When tetragonal SrCaHfTaO₆ (No. 82) is calculated with GGA-PBEsol, the volume of the unit cell is 256.7 Å³, the number of formula units Z is 2 and the volume per atom is 12.84 Å³.

We ran DFT-LDA on rhombohedral InAlS₃ (No. 167) and found that its volume of the unit cell (hexagonal axes, 30 atoms) is 564.9 Å³.

We ran r2SCAN+rVV10 on monoclinic LiIn₅Cl₆ (No. 12) and found that its volume of the unit cell (24 atoms) is 638.2 Å³.

We ran GGA-PBEsol on triclinic Hg₂InAlI₄ (No. 1) and found that its volume of the unit cell is 293.4 Å³, its number of formula units Z is 1 and its volume per atom is 36.68 Å³.

We ran GGA-PBEsol on cubic CuNi₂Si (No. 225) and found that its volume of the unit cell (16 atoms) is 171.4 Å³.

When hexagonal IrPd₅ (No. 187) is calculated with GGA-PBEsol, the volume of the unit cell (Z = 1) is 87.02 Å³ and the volume per atom is 14.50 Å³.

When tetragonal LiYSe₂ (No. 141) is calculated with r2SCAN+D3(BJ)-ATM, the volume of the unit cell is 367.2 Å³ and the number of formula units Z is 4.

We ran DFT-LDA on Ga3Al2AsBi4 (Imm2) and found that its volume of the unit cell (Z = 2) is 590.6 Å³.

We ran r²SCAN on monoclinic BaCO₃ and found that its volume of the unit cell is 156.9 Å³ and its number of formula units Z is 2.

When triclinic NaCrF₆ (No. 2) is calculated with r2SCAN+U, the volume of the unit cell (Z = 1) is 109.0 Å³.

When Ba4As2O (I4mm) is calculated with MACE-MPA-0 (machine-learned potential), the volume of the unit cell is 476.2 Å³ and the number of atoms in the cell is 14.

When tetragonal ordered Ba₀.₅Sr₀.₅Mg (No. 123) is calculated with r²SCAN, the volume of the unit cell (4 atoms) is 157.0 Å³.